Calculated properties

[r²SCAN] ReOs6 [Pnma]: conventional cell volume = 394.5 Å³, number of formula units Z = 4, volume per atom = 14.09 Å³
[r2SCAN+rVV10] AlTaS4 [P2/m]: conventional cell volume (Z = 1) = 122.3 Å³, volume per atom = 20.39 Å³
[r²SCAN] Sc2MnCo2Ni [C2/m]: conventional cell volume = 170.6 Å³, number of atoms in the cell = 12
[PW91+U] Ni3NCl3 [Pm-3m]: conventional cell volume (Z = 1) = 93.68 Å³, volume per atom = 13.38 Å³
[r2SCAN+rVV10] ordered HfS0.6Se1.4 [P3m1]: conventional cell volume = 364.4 Å³, number of atoms in the cell = 15
[MACE-MPA-0 (machine-learned potential)] Ti2AlSb3 [P-4m2]: conventional cell volume = 122.7 Å³, number of atoms in the cell = 6, volume per atom = 20.45 Å³
[MACE-MPA-0 (machine-learned potential)] Li2Pd3SSe8 [R-3m]: conventional cell volume (hexagonal axes, 42 atoms) = 927.2 Å³, volume per atom = 22.08 Å³
[rev-vdW-DF2] TiZrS2Se2 [P-3m1]: conventional cell volume = 263.4 Å³, number of atoms in the cell = 12
[PBE] calcium chloride (CaCl2) [Fm-3m]: conventional cell volume (12 atoms) = 307.2 Å³, volume per atom = 25.60 Å³
[r²SCAN] dysprosium oxymolybdate (Dy2MoO6) [C2/c]: conventional cell volume (Z = 8) = 912.2 Å³
[LDA] dichromium pentoxide (Cr2O5) [Pmmn] (remark: doubtful: it relaxed to a cell whose proportions differ from the given one's by over 8%): conventional cell volume (14 atoms) = 159.8 Å³
[r²SCAN] MgZn3SeTe2S [Pm]: conventional cell volume = 206.4 Å³, number of formula units Z = 1
[PBE] WZr4C5 [R-3m]: conventional cell volume (hexagonal axes, 30 atoms) = 373.3 Å³, volume per atom = 12.44 Å³
[PBEsol] Y2InGaO6 [P-6m2]: conventional cell volume = 131.8 Å³, number of formula units Z = 1, volume per atom = 13.18 Å³
[r²SCAN] AgScSe2 [R3m]: conventional cell volume (hexagonal axes) = 285.5 Å³, number of formula units Z = 3
[r²SCAN] HfNiAl [P-62m]: conventional cell volume = 138.9 Å³, number of atoms in the cell = 9
[PBEsol+D3] calcium fluoride (CaF2) [Pnnm]: conventional cell volume = 92.33 Å³, number of atoms in the cell = 6
[PBEsol] V2PdAuS4 [P-31m]: conventional cell volume (24 atoms) = 378.1 Å³
[rVV10] C18H12N4 [P-1]: conventional cell volume (Z = 1) = 357.6 Å³, volume per atom = 10.52 Å³
[PBE+D3(BJ)] ordered W0.5Mo0.5S2 [P-3m1]: conventional cell volume (12 atoms) = 208.4 Å³, volume per atom = 17.37 Å³
[PBEsol] ZnNbF6 [Immm]: conventional cell volume (Z = 2) = 253.7 Å³, volume per atom = 15.86 Å³
[r²SCAN] Ca2Pt2CoNiP4 [C222]: conventional cell volume (Z = 2) = 310.2 Å³
[SevenNet-l3i5 (machine-learned potential)] ordered Sr0.75Ca0.25Ag2 [Cm]: conventional cell volume = 623.1 Å³, number of atoms in the cell = 24
[r²SCAN] α-PbO2-type tin dioxide: conventional cell volume (Z = 4) = 142.4 Å³, volume per atom = 11.86 Å³